Q: What does r2SCAN give for the Al3 Au2 Hf2 Pt1 Zr1(0 1 1) surface (No. 38) (top layer Au, then Zr)?
A: The work function φ is 4.33 eV.

Task: estimate the r2SCAN+rVV10 result for Au(H5O2)(NO3)4·H2O (No. 15).
Answer: energy above the convex hull 0.0 meV/atom, cohesive energy per atom 3.64 eV per atom, mass density 3.10 g/cm³ and ΔE_f with SOC -0.598 eV per atom
As measured, HAu(NO3)4(H2O)3 (phase not stated) has a density of 2.84 g/cm³ (triclinic).